Computed values

1. Bi$_2$In$_4$S$_9$ [P$\bar{3}$c1, #165], F$_\text{S}$ defect, at (x, y, z) = (0.03, 0.38, 0.92), Wyckoff 12g: DFT-HSE06 (remark: further charges may be stable) E(+/-) - E$_{VBM}$ 1.87 eV, E$_{CBM}$ - E(+/-) 0.08 eV
2. BaZnSb$_2$ [I4/mmm, #139], (103) facet: DFT-r2SCAN E$_{surf}$ 0.5 J m-2
3. Sc$_2$IrPdIn$_4$ [Amm2, #38]: DFT-r2SCAN average partial charge on scandium by Bader partitioning 1.58 e, average partial charge on iridium by Bader partitioning -1.80 e, average partial charge on palladium by Bader partitioning -1.35 e, average partial charge on indium by Bader partitioning 0.00 e
4. Os2HfSi [Fm-3m], temperature: 900, bands: hse06, carriers: holes, doping: 19: AMSET without the carriers' screening of phonons (r2SCAN's bands fitted to HSE06's, without spin-orbit coupling) Seebeck coefficient calculated with AMSET at 900 K and a hole concentration of 10¹⁹ cm⁻³ 340 uV/K
5. HfO$_2$/Si: dielectric-dependent PBE0 (remark: a learned potential made the glass; this method failed its lab check) calculated band gap of the dielectric 6.233 eV
6. ordered Hf$_{0.5}$Zr$_{0.5}$O$_2$ [Pmn2$_1$, #31]: MACE-MPA-0 (machine-learned potential) E$_f$ -3.5 eV per atom
7. a-Y$_{40}$O$_{60}$, Ag$_\text{i}$ defect, averaged over sites: DFT-HSE06 (remark: this method failed its lab check; a learned potential made the glass) E(3+/2+) - E$_{VBM}$ 1.01 eV, E$_{CBM}$ - E(3+/2+) 4.14 eV, E(2+/+) - E$_{VBM}$ 1.13 eV, E$_{CBM}$ - E(2+/+) 4.03 eV, E(+/0) - E$_{VBM}$ 3.95 eV, E$_{CBM}$ - E(+/0) 1.21 eV
8. GeTiSe$_3$ [R$\bar{3}$, #148], at 4.5 GPa: DFT (LDA) calculated E$_{gap}$ 0.0 eV
9. FePdOTe [P4/nmm], at 300 K: DFT-r2SCAN (remark: metallic, and in good metals electrons carry most of the heat; the lattice part leaves out scattering by electrons, so may be too high) κ$_{lat}$ 3.3 W/m·K, isotopically pure κ$_{ph}$ 3.3 W/m·K, lattice contribution to the thermal conductivity with 100 nm grains 3.0 W/m·K, lattice contribution to the thermal diffusivity 1.5 mm²/s, isochoric heat capacity Cv 2.23 MJ/(m³ K), C$_v$-weighted anharmonic phonon linewidth as % of frequency 4.0
10. Cu$_2$BeSiSe$_4$ [I$\bar{4}$2m, #121], mobile holes (h⁺): HSE06+SOC maximum PF/τ at 300 K with a Seebeck coefficient of at least 100 μV/K in magnitude 8.0 ×10¹⁰ W/(m K² s), maximum PF/τ at 600 K with a Seebeck coefficient of at least 100 μV/K in magnitude 31 ×10¹⁰ W/(m K² s)
11. Co$_2$Fe$_3$Sb(PO$_4$)$_6$ [P1, #1]: r2SCAN+U electric field gradient (EFG) V$_{zz}$ at antimony nuclei 0.20 ×10²¹ V/m², EFG asymmetry (Sb) 0.60, magnitude of the Sb quadrupole coupling constant 2.68 MHz, highest zero-field quadrupole resonance frequency of the Sb nuclei 0.757 MHz
12. Tl2ZnGeTe4 [I-42m]: r2SCAN+rVV10 elastic modulus c$_{11}$ 42.5 GPa, elastic modulus c$_{12}$ 20.6 GPa, elastic modulus c$_{13}$ 17.7 GPa, elastic modulus c$_{33}$ 67.7 GPa, elastic modulus c$_{44}$ 17.0 GPa, elastic modulus c$_{66}$ 14.9 GPa
13. LaMg$_6$Sn$_6$ [Immm, #71]: DFT-r2SCAN electric field gradient (EFG) V$_{zz}$ at lanthanum nuclei -5.23 ×10²¹ V/m², EFG asymmetry (La) 0.07, magnitude of the La quadrupole coupling constant 26.1 MHz, highest zero-field quadrupole resonance frequency of the La nuclei 5.58 MHz
14. NbTa$_4$Mo [C2/m, #12], cell parameters taken from NbW$_4$Mo: DFT (LDA) average DOS within approximately ±0.2 eV of the Fermi level 0.985 states/eV per atom
15. NaBN2H6 [P21/c]: DFT-r2SCAN elastic modulus c$_{46}$ -5.8 GPa
16. CaPt$_3$Ga$_2$ [P6/mmm, #191]: DFT-r2SCAN mean Ca Bader volume 13.9 Å^3, mean Pt Bader volume 22.5 Å^3, mean Ga Bader volume 12.7 Å^3
17. Tl$_2$Ti(BO$_3$)$_2$ [R$\bar{3}$m, #166]: DFT-HSE06 calculated E$_{gap}$ 3.8 eV
18. BiCoO(PO$_4$) [P2$_1$/c, #14], at T = 600 K: r2SCAN+U lattice thermal conductivity along the a axis 1.4 W/m·K, κ$_{ph}$ ∥ b 1.3 W/m·K, lattice thermal conductivity along the c axis 1.4 W/m·K
19. SrPb$_2$F$_6$ [Immm, #71], (001) facet, thickness t = 12.4 Å: rev-vdW-DF2 surface ionization potential 6.3 eV
20. rhombohedral BaTiO$_3$(11$\bar{2}$0)/Sb$_2$Se$_3$(100) interface: r2SCAN+rVV10 with HSE06 band edges band offset VBM(BaTiO$_3$) − VBM(Sb$_2$Se$_3$) -1.57 eV, band offset CBM(BaTiO$_3$) − CBM(Sb$_2$Se$_3$) 0.75 eV
21. YZrIr4 [F-43m]: DFT-r2SCAN reflectivity at 450 nm 70 %, reflectivity at 550 nm 69 %, reflectivity at 633 nm 66 %, reflectivity at 650 nm 66 %
22. skutterudite rhodium triantimonide: DFT-r2SCAN Rh root mean square displacement (1D RMSD) at 298 K 0.062 Å, Sb root mean square displacement (1D RMSD) at 298 K 0.074 Å
23. Rb2Al2SnSi [P4mm]: DFT-r2SCAN Al 3p projected DOS at the Fermi level (states/eV per Al atom) 0.081, Sn 5s projected DOS at the Fermi level (states/eV per Sn atom) 0.006, Sn 5p projected DOS at the Fermi level (states/eV per Sn atom) 0.35, Si 3p projected DOS at the Fermi level (states/eV per Si atom) 0.23
24. fct CoPt: DFT-r2SCAN minimum cobalt–platinum bond distance d$_{min}$ 2.66 Å
25. InGaZnO$_4$ (indium gallium zinc oxide) [P2/m, #10], (N$_\text{O}$ + V$_\text{Zn}$) complex, chemically ordered alloy: DFT-r2SCAN (remark: N_O–v_Zn(+3) can rearrange into a lower defect; the host may rearrange around N_O–v_Zn(+3); N_O–v_Zn can rearrange into a lower defect; N_O(+4) may not be converged) E$_{bind}$ for N$_\text{O}^{••••}$ + V$_\text{Zn}$′ -> (N$_\text{O}$-V$_\text{Zn}$)$^{•••}$ (energy released on pairing) 4.82 eV
26. K$_3$NdDy$_2$Se$_6$ [C2/m, #12]: r2SCAN+rVV10 electron DOS mass m$_{de}$ 1.4 m_e, effective conduction band density of states (300 K) 4e+19 cm^-3, splitting between the lowest and second-lowest conduction bands 0.37 eV, hole effective mass m$_p$* 0.71 m_e, valence-band density-of-states effective mass 1.3 m_e, valence band effective density of states N$_v$ at 300 K 3.8e+19 cm^-3
27. TiTa$_6$W$_5$ [Immm, #71], neutral Ti$_\text{Ta}$ defect (next to 1 Ti and 7 W), 24 atoms per supercell: DFT-r2SCAN average outward relaxation of the first-neighbor shell around the defect -0.001 Å, maximum host-atom displacement Δr$_{max}$ 0.019 Å
28. C12H16O3 [P-1]: DFT-HSE06 calculated lowest direct bandgap 3.79 eV, calculated SOC-corrected band gap 3.77 eV
29. BaPdAuGa [R3m]: DFT-PBEsol bulk modulus B 60 GPa
30. AgGaSiS4 [I-4], interstitial H, in the growth that favours it most: r2SCAN with HSE06 band edges formation energy with the Fermi level at midgap 1.68 eV
31. Ni$_7$Zn$_3$ [C2/m, #12], (100) facet, thickness t = 12.4 Å: SevenNet-0 (machine-learned potential) E$_{surf}$ 1.6 J m-2
32. Sc$_3$Pd$_2$Zn [P4/mmm, #123]: DFT-r2SCAN maximum ρλ over the transport axes 22.4 ×10⁻¹⁶ Ω m²